Calculated properties

Al0.375Ga0.625P0.4375Sb0.5625/In0.8125Al0.0625Ga0.125As0.375P0.625 heterojunction grown on InP(001) | HSE06+SOC | valence band lineup (Al0.375Ga0.625P0.4375Sb0.5625 measured from In0.8125Al0.0625Ga0.125As0.375P0.625) 0.481 eV | calculated bandgap of Al0.375Ga0.625P0.4375Sb0.5625 1.249 eV | calculated bandgap of In0.8125Al0.0625Ga0.125As0.375P0.625 1.128 eV
SrTiO3/AgTaO3 on AgTaO3(001) | a dielectric-dependent hybrid+SOC | valence band lineup (SrTiO3 measured from AgTaO3) -0.270 eV | calculated bandgap of SrTiO3 3.437 eV | calculated bandgap of AgTaO3 3.324 eV
Ge/HgMgS (31.25% Hg) heterojunction grown on Ge(110) | HSE06+SOC | valence band lineup (Ge measured from Hg0.3125Mg0.6875S) 2.105 eV | calculated bandgap of Ge 0.716 eV | calculated bandgap of Hg0.3125Mg0.6875S 2.590 eV
In0.0625Al0.75Ga0.1875N/AlN heterojunction grown on Al0.25Ga0.75N(0001) | HSE06+SOC (remark: this method failed a lab check: barrier for holes) | valence band lineup (In0.0625Al0.75Ga0.1875N measured from AlN) 0.110 eV
SrTiO3/BaTiO3 on SrTiO3(001) | a dielectric-dependent hybrid+SOC | valence band lineup (SrTiO3 measured from BaTiO3) -0.069 eV | calculated bandgap of SrTiO3 3.447 eV | calculated bandgap of BaTiO3 3.203 eV; vs expt.: the interface of SrTiO3 with BaTiO3: valence band offset 0 eV (in size)
InAlP (43.75% In)/In0.25Ga0.75As0.125P0.875 heterojunction grown on GaAs(001) | HSE06+SOC | valence band lineup (In0.4375Al0.5625P measured from In0.25Ga0.75As0.125P0.875) -0.455 eV | calculated bandgap of In0.4375Al0.5625P 2.177 eV | calculated bandgap of In0.25Ga0.75As0.125P0.875 1.879 eV
β-(Al0.25Ga0.75)2O3/β-(Al0.375Ga0.625)2O3 heterojunction grown on β-(Al0.375Ga0.625)2O3(001) | a dielectric-dependent hybrid+SOC (remark: this method failed a lab check: barrier for holes) | valence band lineup (β-(Al0.25Ga0.75)2O3 measured from β-(Al0.375Ga0.625)2O3) 0.089 eV
β-Al1.25In0.5Ga0.25O3/β-(Al0.25Ga0.75)2O3 heterojunction grown on β-Ga2O3(010) | a dielectric-dependent hybrid+SOC (remark: this method failed a lab check: barrier for holes) | valence band lineup (β-Al1.25In0.5Ga0.25O3 measured from β-(Al0.25Ga0.75)2O3) -0.213 eV
HgMgS (43.75% Hg)/InGaP (37.5% In) heterojunction grown on Ge(110) | HSE06+SOC | valence band lineup (Hg0.4375Mg0.5625S measured from In0.375Ga0.625P) -0.931 eV | calculated bandgap of Hg0.4375Mg0.5625S 2.21 eV | calculated bandgap of In0.375Ga0.625P 1.94 eV
AlGaN (56.25% Al)/InAlN (6.25% In) heterojunction grown on AlN(0001) | HSE06+SOC (remark: this method failed a lab check: barrier for holes) | valence band lineup (Al0.5625Ga0.4375N measured from In0.0625Al0.9375N) 0.167 eV
InAlN (25% In)/In0.0625Al0.375Ga0.5625N heterojunction grown on GaN(0001) | HSE06+SOC (remark: this method failed a lab check: barrier for holes) | valence band lineup (In0.25Al0.75N measured from In0.0625Al0.375Ga0.5625N) -0.028 eV
PbSnO3/BaTiO3 heterojunction grown on BaTiO3(001) | a dielectric-dependent hybrid+SOC | valence band lineup (PbSnO3 measured from BaTiO3) 0.212 eV | calculated bandgap of PbSnO3 3.181 eV | calculated bandgap of BaTiO3 3.187 eV
KNbO3/LaAl0.25Sc0.75O3 heterojunction grown on K0.5Na0.5TaO3(001) | a dielectric-dependent hybrid+SOC | valence band lineup (KNbO3 measured from LaAl0.25Sc0.75O3) -0.015 eV | calculated bandgap of KNbO3 2.956 eV | calculated bandgap of LaAl0.25Sc0.75O3 6.293 eV